The (001) surface of BiMgO3 [P21/c] (ending in O over O and 2 Bi, from the bulk band edges) was studied in HSE06 hybrid DFT, where its surface ionization energy equals 5.22 eV. Within r²SCAN+rVV10, the (010) surface of Cu2HgSiTe3S [Cm] (ending in CuTe over HgSiTeS, from the bulk band edges) is found to have a surface ionization energy of 5.11 eV. Within HSE06 hybrid DFT, a (0001)-oriented surface of SnGeO3 [R-3] (Sn termination above 3 O, from the bulk band edges) is found to have a surface ionization energy of 5.11 eV. Within r2SCAN meta-GGA, a (221)-oriented surface of Ba3ZrF10 [Cmcm] is found to have a surface ionization energy of 8.23 eV. Within HSE06 hybrid DFT, a (221)-oriented surface of CuBSeS [Cc] (Se termination above CuB2SeS, from the bulk band edges) is found to have a surface ionization energy of 5.68 eV. Within r²SCAN+D3(BJ)-ATM, a (100)-oriented surface of Sc4GeO8 [C2/m] (5.0 Å film) is found to have a surface ionization energy of 6.38 eV. Within r2SCAN meta-GGA, a (100)-oriented surface of Ga2AlAs3 [C2] (12.0 Å film) is found to have a surface ionization energy of 5.30 eV. Within r2SCAN meta-GGA, a (20-1)-oriented surface of Cu2Al2SeS3 [C2] (S termination above Al, from the bulk band edges) is found to have a surface ionization energy of 5.66 eV. Within HSE06 hybrid DFT, a (010)-oriented surface of YAgW2O8 [C2/m] (Y termination above 2 O and W, from the bulk band edges) is found to have a surface ionization energy of 6.04 eV. Within r²SCAN+rVV10, a (001)-oriented surface of trirutile Cr2TeO6 (18.3 Å film) is found to have a surface ionization energy of 7.26 eV. Within HSE06 hybrid DFT, a (021)-oriented surface of YAl7N8 [Cm] (YAl3N4 termination above N, from the bulk band edges) is found to have a surface ionization energy of 4.77 eV. Within DFT (PBEsol), a (010)-oriented surface of InGa3AlSb5 [Cm] (4.4 Å film) is found to have a surface ionization energy of 4.89 eV.